Calculations on ordered Hg0.5Zn0.5S0.25Te0.75 (Pm) with PET-OMat-S (machine-learned potential) yield a unit cell volume (8 atoms) of 245.1 Å³.